Simulation summary

Q: What does r2SCAN give for AlIr on amorphous HfO2 (remark: a learned potential made the glass)?
A: The separated-electrode WF is 4.323 eV and the work of adhesion W$_{ad}$ for rigid separation is 2.582 J/m2.

Q: What does r2SCAN give for the amorphous ZrO$_2$/crystalline Ru$_3$Ni interface, with 7 interfacial O atoms per nm² (remark: a learned potential made the glass)?
A: The separated-electrode WF is 6.102 eV and the work of adhesion W$_{ad}$ for rigid separation is 2.038 J/m2.

Q: What does r2SCAN give for the amorphous HfO$_2$/HfMg interface (remark: a learned potential made the glass)?
A: The separated-electrode WF is 3.498 eV and the work of adhesion W$_{ad}$ for rigid separation is 2.449 J/m2.

Task: estimate the r2SCAN result for Sc on amorphous HfSiO4 (remark: a learned potential made the glass).
Answer: separated-electrode WF 2.99 eV and work of adhesion W$_{ad}$ for rigid separation 3.91 J/m2

Q: What does r2SCAN give for the amorphous HfO$_2$/LaZn interface (remark: a learned potential made the glass)?
A: The separated-electrode WF is 2.678 eV and the work of adhesion W$_{ad}$ for rigid separation is 2.856 J/m2.

Q: What does r2SCAN give for PbSi3 on amorphous HfO2 (remark: a learned potential made the glass)?
A: The separated-electrode WF is 4.301 eV and the work of adhesion W$_{ad}$ for rigid separation is 1.103 J/m2.

Task: estimate the r2SCAN result for the amorphous HfO$_2$/Os interface (remark: a learned potential made the glass).
Answer: separated-electrode WF 4.878 eV and work of adhesion W$_{ad}$ for rigid separation 2.292 J/m2

Task: estimate the r2SCAN result for the amorphous ZrO$_2$/FeNb interface (remark: a learned potential made the glass).
Answer: separated-electrode WF 3.814 eV and work of adhesion W$_{ad}$ for rigid separation 3.071 J/m2

Q: What does r2SCAN give for the amorphous ZrO$_2$/crystalline Ag$_3$Ti interface, with 4.5 interfacial O atoms per nm² (remark: a learned potential made the glass)?
A: The separated-electrode WF is 4.704 eV and the work of adhesion W$_{ad}$ for rigid separation is 3.230 J/m2.

Task: estimate the r2SCAN result for Lu3Hf on amorphous ZrO2 (remark: a learned potential made the glass).
Answer: separated-electrode WF 3.21 eV and work of adhesion W$_{ad}$ for rigid separation 4.71 J/m2

Task: estimate the r2SCAN result for the amorphous ZrO$_2$/Ru$_3$Sc interface (remark: a learned potential made the glass).
Answer: separated-electrode WF 3.332 eV and work of adhesion W$_{ad}$ for rigid separation 3.672 J/m2

Task: estimate the r2SCAN result for the amorphous HfO$_2$/crystalline RuW interface, with 4.5 interfacial O atoms per nm² (remark: a learned potential made the glass).
Answer: separated-electrode WF 5.419 eV and work of adhesion W$_{ad}$ for rigid separation 2.647 J/m2

Q: What does r2SCAN give for PbTa on amorphous HfO2 (remark: a learned potential made the glass)?
A: The separated-electrode WF is 4.126 eV and the work of adhesion W$_{ad}$ for rigid separation is 0.318 J/m2.

Q: What does r2SCAN give for the amorphous Al$_2$O$_3$/CoZr interface (remark: a learned potential made the glass)?
A: The separated-electrode WF is 3.25 eV and the work of adhesion W$_{ad}$ for rigid separation is 2.69 J/m2.

Q: What does r2SCAN give for the amorphous HfO$_2$/LaTi interface (remark: a learned potential made the glass)?
A: The separated-electrode WF is 2.77 eV and the work of adhesion W$_{ad}$ for rigid separation is 3.18 J/m2.

Task: estimate the r2SCAN result for the amorphous Al$_2$O$_3$/crystalline W$_3$AlN$_4$ interface, with 2 interfacial O atoms per nm² (remark: a learned potential made the glass).
Answer: separated-electrode WF 5.171 eV and work of adhesion W$_{ad}$ for rigid separation 2.197 J/m2